{"compound": "BaCaNb₂O₆", "space_group": "P4/mmm", "method": "PET-OMat-S (machine-learned potential)", "conventional cell volume [Å³]": 137.8, "number of formula units Z": 1}
{"compound": "TaMoCN", "space_group": "Pmm2", "method": "SevenNet-0 (machine-learned potential)", "conventional cell volume [Å³]": 43.65, "number of formula units Z": 1}
{"compound": "Rb₃KSe₂", "space_group": "P4̄m2", "method": "r²SCAN", "conventional cell volume [Å³]": 252.9, "number of formula units Z": 1}
{"compound": "Sr3BSbN2", "space_group": "Pm-3m", "method": "r²SCAN+rVV10", "conventional cell volume (21 atoms) [Å³]": 474.4}
{"compound": "HfTiTa₂Si₂", "space_group": "Fmm2", "method": "PET-OMAD-S (machine-learned potential)", "conventional cell volume [Å³]": 405.2, "number of formula units Z": 4, "volume per atom [Å³]": 16.88}
{"compound": "BaNiSe₂O₈", "space_group": "R3̄", "method": "DFT-LDA", "conventional cell volume (hexagonal axes, Z = 3) [Å³]": 457.4}
{"compound": "V₆FeP", "space_group": "I4/mmm", "method": "r²SCAN", "conventional cell volume (16 atoms) [Å³]": 201.4}
{"compound": "ScInS₂", "space_group": "P6₃/mmc", "method": "r²SCAN", "conventional cell volume [Å³]": 180.2, "number of formula units Z": 2}
{"compound": "ZrTiPt₂Cu₂In₂", "space_group": "P4̄m2", "method": "HSE", "conventional cell volume [Å³]": 132.2, "number of formula units Z": 1}
{"compound": "Ba₄Pt", "space_group": "P2/m", "method": "rev-vdW-DF2", "conventional cell volume [Å³]": 267.4, "number of formula units Z": 1, "volume per atom [Å³]": 53.48}
{"compound": "CrRh₅Zn₂", "space_group": "I4/mmm", "method": "r²SCAN", "conventional cell volume (16 atoms) [Å³]": 215.5, "volume per atom [Å³]": 13.47}
{"compound": "HgCl", "space_group": "I4/mmm", "method": "rev-vdW-DF2", "conventional cell volume (8 atoms) [Å³]": 222.8}
{"compound": "SrB₆", "space_group": "Pm3̄m", "method": "SevenNet-0+D3(BJ) (machine-learned potential)", "conventional cell volume (7 atoms) [Å³]": 72.41, "volume per atom [Å³]": 10.34}
{"compound": "austenite (Fe)", "method": "r²SCAN", "conventional cell volume (4 atoms) [Å³]": 48.56, "volume per atom [Å³]": 12.14}
{"compound": "KTlTe₃", "space_group": "Cc", "method": "r²SCAN+rVV10", "conventional cell volume [Å³]": 685.6, "number of formula units Z": 4}
{"compound": "RbRu2O5F", "space_group": "I-4m2", "method": "r²SCAN", "conventional cell volume [Å³]": 523.1, "number of formula units Z": 4}